compound; symmetry; theory; remark; result; measured
V2Fe; I4/mmm; r²SCAN; -; maximum sphere-projected spin moment 2.25 μB; -
iron(II) orthosilicate (Fe2SiO4); Pnma; r²SCAN+U; -; formation energy from the elements -2.20 eV atom⁻¹; formation enthalpy = -1479.3 kJ/mol (fayalite, 298 K)
Sb2Te3; Fdd2; LDA; doubtful: it includes the strain energy of another functional's geometry; formation energy from the elements 0.01 eV atom⁻¹; Sb2Te3 (rhombohedral, R-3m): formation enthalpy = -56.5 kJ/mol (298 K)
GaAlTe2; P-6m2; HSE06; -; "theoretical Eg (direct) 1.78 eV; theoretical band gap with SOC 1.10 eV; theoretical minimum direct band gap with spin-orbit coupling 1.69 eV"; -
BaHg2(AsO4)2; C2/m; r²SCAN; -; bulk modulus B 44 GPa; -
Zr3Ni2AuZn3; P-62m; r²SCAN; -; "perceptual lightness L* 82; colour parameter a* -1; b* 4; CIELAB chroma 4"; -
BaCd2SbAs; P3m1; r²SCAN+rVV10; -; "absolute value of the nuclear quadrupole coupling constant of antimony 1.82 MHz; frequency of the uppermost Sb NQR line 0.546 MHz; principal component of the electric field gradient at the arsenic site -4.53 ×10²¹ V/m²; asymmetry parameter η of the As EFG tensor 0.00; absolute value of the nuclear quadrupole coupling constant of arsenic 34.0 MHz; frequency of the uppermost As NQR line 17.0 MHz"; -
caesium hexafluorouranate(V) (CsUF6); R-3; r²SCAN+U; -; "stiffness coefficient c11 34.2 GPa; stiffness coefficient c12 10.0 GPa; stiffness coefficient c13 2.6 GPa; stiffness coefficient c33 30.0 GPa; stiffness coefficient c44 3.1 GPa; stiffness coefficient c14 -2.4 GPa"; -